Simulation summary

Within DFT-PBEsol, Pd2Si (space group No. 129) is found to have a density of states within about 0.2 eV of the Fermi level of 0.136 states/eV per atom, a shear modulus (Hill average) of 59.56 GPa, a Young's modulus (Hill average) of 161.8 GPa, an elastic constant C11 of 229.5 GPa, an elastic constant C12 of 173.8 GPa and an elastic constant C13 of 140.3 GPa.
Within DFT (r2SCAN), the ordered Ta0.2Nb0.8Mn(101) surface (space group No. 123) (11.9-Å-thick slab) is found to have a density of states within about 0.2 eV of the Fermi level of 0.584 states/eV per atom.
Within rev-vdW-DF2, TiMnTe4 (space group P-3m1) is found to have a density of states within about 0.2 eV of the Fermi level of 0.608 states/eV per atom, a spin polarisation near the Fermi level of -24.06 % and a largest spin moment on one atom of 2.776 μB.
Within AM05, LaAg2Ga2 (space group No. 139) is found to have a density of states within about 0.2 eV of the Fermi level of 0.565 states/eV per atom.
Within DFT (LDA), In2SSe2 (space group Immm) is found to have a density of states within about 0.2 eV of the Fermi level of 0.182 states/eV per atom.
YAgSi (space group No. 186) (using the YAgGe cell parameters) was studied in DFT (LDA), where its density of states within about 0.2 eV of the Fermi level equals 0.168 states/eV per atom.
Within mTASK, a (100) surface slab of PtTe5 (thickness ≈ 10 Å) is found to have a density of states within about 0.2 eV of the Fermi level of 0.529 states/eV per atom.
Within OFR2, Zr6PtSn (space group No. 200) is found to have a density of states within about 0.2 eV of the Fermi level of 0.953 states/eV per atom.